First-principles data

Formula & Space group & Case & Functional & Remark & Result \\
\hline
CaCd2As2 & No. 164 & holes in the valence band & HSE06 + spin-orbit coupling & - & thermoelectric power at 900 K and a carrier density of 1e+18 cm⁻³ 585 uV/K; thermoelectric power at 900 K and a carrier density of 1e+19 cm⁻³ 414 uV/K; thermoelectric power at 900 K and a carrier density of 1e+20 cm⁻³ 226 uV/K; thermoelectric power at 900 K and a carrier density of 1e+21 cm⁻³ 88 uV/K \\
AgMg2AlTe4 & No. 121 & holes in the valence band & r2SCAN + spin-orbit coupling & - & thermoelectric power at 900 K and a carrier density of 1e+18 cm⁻³ 694 uV/K; thermoelectric power at 900 K and a carrier density of 1e+19 cm⁻³ 497 uV/K; thermoelectric power at 900 K and a carrier density of 1e+20 cm⁻³ 303 uV/K; thermoelectric power at 900 K and a carrier density of 1e+21 cm⁻³ 129 uV/K \\
Ba3CaGe2 & Ibam & holes & r2SCAN + spin-orbit coupling & The undoped crystal's own electrons and holes change the coefficient by 10 μV/K or more up to 10¹⁸ per cm³ at 300 K, up to 10¹⁹ at 600 K and up to 10²⁰ at 900 K, and the second set's often at heavier doping and lower temperature too. Those values, of which some even have their sign reversed, hang on the gap, and on giving electrons and holes the same relaxation time. r2SCAN usually makes a gap too narrow. HSE06 gives these bands a gap of 0.33 eV & thermoelectric power at 900 K and a carrier density of 1e+18 cm⁻³ -35 uV/K; thermoelectric power at 900 K and a carrier density of 1e+20 cm⁻³ 205 uV/K; thermoelectric power at 900 K and a carrier density of 1e+21 cm⁻³ 87 uV/K \\
MgZrN2 & No. 62 & holes in the valence band & r2SCAN + spin-orbit coupling & - & thermoelectric power at 900 K and a carrier density of 1e+18 cm⁻³ 608 uV/K; thermoelectric power at 900 K and a carrier density of 1e+19 cm⁻³ 410 uV/K; thermoelectric power at 900 K and a carrier density of 1e+20 cm⁻³ 223 uV/K; thermoelectric power at 900 K and a carrier density of 1e+21 cm⁻³ 98 uV/K \\
Sr3Si2P4 & No. 15 & holes in the valence band & r2SCAN + spin-orbit coupling & The undoped crystal's own electrons and holes change the coefficient by 10 μV/K or more up to 10¹⁸ per cm³ at 900 K, and the second set's often at heavier doping and lower temperature too. Those values hang on the gap, and on giving electrons and holes the same relaxation time. r2SCAN usually makes a gap too narrow. HSE06 gives these bands a gap of 1.56 eV & thermoelectric power at 900 K and a carrier density of 1e+18 cm⁻³ 651 uV/K; thermoelectric power at 900 K and a carrier density of 1e+19 cm⁻³ 525 uV/K; thermoelectric power at 900 K and a carrier density of 1e+20 cm⁻³ 328 uV/K; thermoelectric power at 900 K and a carrier density of 1e+21 cm⁻³ 140 uV/K \\
ZrSiO4 & No. 141 & holes in the valence band & HSE06 + spin-orbit coupling & - & thermoelectric power at 900 K and a carrier density of 1e+18 cm⁻³ 827 uV/K; thermoelectric power at 900 K and a carrier density of 1e+19 cm⁻³ 629 uV/K; thermoelectric power at 900 K and a carrier density of 1e+20 cm⁻³ 432 uV/K; thermoelectric power at 900 K and a carrier density of 1e+21 cm⁻³ 246 uV/K \\
NbVO5 & Pnma & holes & r2SCAN + spin-orbit coupling & - & thermoelectric power at 900 K and a carrier density of 1e+18 cm⁻³ 792 uV/K; thermoelectric power at 900 K and a carrier density of 1e+19 cm⁻³ 594 uV/K; thermoelectric power at 900 K and a carrier density of 1e+20 cm⁻³ 395 uV/K; thermoelectric power at 900 K and a carrier density of 1e+21 cm⁻³ 200 uV/K \\
TaCl4 & No. 12 & conduction electrons & r2SCAN + spin-orbit coupling & The undoped crystal's own electrons and holes change the coefficient by 10 μV/K or more up to 10¹⁸ per cm³ at 900 K, and the second set's often at heavier doping and lower temperature too. Those values hang on the gap, and on giving electrons and holes the same relaxation time. r2SCAN usually makes a gap too narrow. HSE06 gives these bands a gap of 2.09 eV & thermoelectric power at 900 K and a carrier density of 1e+18 cm⁻³ -729 uV/K; thermoelectric power at 900 K and a carrier density of 1e+19 cm⁻³ -542 uV/K; thermoelectric power at 900 K and a carrier density of 1e+20 cm⁻³ -344 uV/K; thermoelectric power at 900 K and a carrier density of 1e+21 cm⁻³ -145 uV/K \\
CuGa3As2Te2 & No. 115 & conduction electrons & HSE06 + spin-orbit coupling & - & thermoelectric power at 900 K and a carrier density of 1e+18 cm⁻³ -491 uV/K; thermoelectric power at 900 K and a carrier density of 1e+19 cm⁻³ -316 uV/K; thermoelectric power at 900 K and a carrier density of 1e+20 cm⁻³ -157 uV/K \\
Bi3SbS6 & No. 11 & holes in the valence band & r2SCAN + spin-orbit coupling & The undoped crystal's own electrons and holes change the coefficient by 10 μV/K or more up to 10¹⁹ per cm³ at 900 K, and the second set's often at heavier doping and lower temperature too. Those values, of which some even have their sign reversed, hang on the gap, and on giving electrons and holes the same relaxation time. r2SCAN usually makes a gap too narrow. HSE06 gives these bands a gap of 1.19 eV & thermoelectric power at 900 K and a carrier density of 1e+18 cm⁻³ -77 uV/K; thermoelectric power at 900 K and a carrier density of 1e+19 cm⁻³ 512 uV/K; thermoelectric power at 900 K and a carrier density of 1e+20 cm⁻³ 359 uV/K; thermoelectric power at 900 K and a carrier density of 1e+21 cm⁻³ 168 uV/K \\
SrYAl3O7 & No. 35 & conduction electrons & HSE06 + spin-orbit coupling & - & thermoelectric power at 900 K and a carrier density of 1e+18 cm⁻³ -536 uV/K; thermoelectric power at 900 K and a carrier density of 1e+19 cm⁻³ -340 uV/K; thermoelectric power at 900 K and a carrier density of 1e+20 cm⁻³ -158 uV/K \\
HgP2 & R3m & holes & HSE06 + spin-orbit coupling & - & thermoelectric power at 900 K and a carrier density of 1e+18 cm⁻³ -167 uV/K; thermoelectric power at 900 K and a carrier density of 1e+19 cm⁻³ 269 uV/K; thermoelectric power at 900 K and a carrier density of 1e+20 cm⁻³ 384 uV/K; thermoelectric power at 900 K and a carrier density of 1e+21 cm⁻³ 186 uV/K \\